Calculations on CuCaF6 (P-1, #2) with r2SCAN meta-GGA yield a mh* at 16° from [111] of 3.5 mₑ, a mh* at 9° from [01−1] of 13 mₑ and a mh* at 17° from [1−10] of 32 mₑ.
With r²SCAN+rVV10, we obtain for C7H5N3OS (P2_1/c, #14) a mh* at 10° from [10−1] of 3.2 mₑ, a mh* at 20° from [101] of 6.2 mₑ and a m*h,b of 10 mₑ.
Calculations on CdLa2B10O19 (C2, #5) with r2SCAN meta-GGA yield an effective hole mass along a direction tilted 25° from the normal to the a–b plane of 10 mₑ, a m*h,b of 25 mₑ and a mh* at 14° from [10−1] of 30 mₑ.
Calculations on Sr2N2Br (C2/c, #15) with r2SCAN meta-GGA yield a m*h,b of 2.3 mₑ, an effective hole mass along a direction tilted 29° from the normal to the a–b plane of 6.3 mₑ and a mh* at 6° from [10−1] of 14 mₑ.
Calculations on Li3FeO2F2 (P2/c) with r²SCAN+U yield a mh* (2° from c) of 11 mₑ.
Calculations on SnSe2 (R-3m, #166) with r²SCAN+rVV10 yield a basal-plane hole effective mass of 0.90 mₑ and a hole effective mass along the c axis of 0.46 mₑ.
Calculations on TlPrSe2O8 (R-3, #148) with r2SCAN meta-GGA yield a basal-plane hole effective mass of 5.0 mₑ and a hole effective mass along the c axis of 16 mₑ.
Calculations on Ga2AgRbBr8 (P-3, #147) with r²SCAN+rVV10 yield a basal-plane hole effective mass of 3.9 mₑ and a hole effective mass along the c axis of 4.0 mₑ.